First-principles data

| Formula | Symmetry | Method | Remark | Result |
|---|---|---|---|---|
| γ-LiFeO2 | I41/amd | GGA-PBEsol | doubtful | volume of the conventional unit cell (16 atoms) 129.3 Å³; volume per atom 8.079 Å³ |
| In3GaSe3S | Cm | MACE-MPA-0+D3(BJ) (machine-learned potential) | - | volume of the conventional unit cell 450.7 Å³; number of atoms in the cell 16; volume per atom 28.17 Å³ |
| V₄Co₇Ge₆ | Im3̄m | DFT-LDA | - | conventional cell volume (34 atoms) 405.3 Å³; volume per atom 11.92 Å³ |
| Mg4Ge2SnSiN8 | P1 | GGA-PBE | - | cell volume 196.2 Å³; number of formula units Z 1; volume per atom 12.27 Å³ |
| AuCu3-type ScIn3 | Pm-3m | GGA-PBE | - | cell volume V (Z = 1) 92.47 Å³ |
| γ-trigermanium tetranitride | Fd3̄m | GGA-PBE | - | cell volume V 574.3 Å³; number of formula units Z 8 |
| MnPd2Al4 | C2/m | GGA-PBEsol | - | volume of the conventional unit cell (Z = 2) 207.0 Å³ |
| cubic perovskite strontium zirconium oxide | - | SevenNet-0 (machine-learned potential) | - | unit cell volume (5 atoms) 73.97 Å³ |
| MgZnO2 | P3m1 | SevenNet-0 (machine-learned potential) | - | volume of the conventional unit cell 148.3 Å³; number of formula units Z 3 |
| WI₂Cl₂ | Cmmm | r2SCAN+U+rVV10 | - | volume of the conventional unit cell (10 atoms) 306.7 Å³; volume per atom 30.67 Å³ |
| ZnSnO₂ | Pm | MACE-MPA-0 (machine-learned potential) | - | unit-cell volume (Z = 3) 180.5 Å³ |
| VZrTi₂Si₈ | Amm2 | r²SCAN | - | unit-cell volume (24 atoms) 348.2 Å³; volume per atom 14.51 Å³ |